{"compound": "cubic LuScF6", "space_group": "Fm-3m", "system": "element: F", "method": "r2SCAN", "electric field gradient Vzz at the F site [10²¹ V/m²]": 5.22, "asymmetry parameter of the electric field gradient at the fluorine site": 0.00}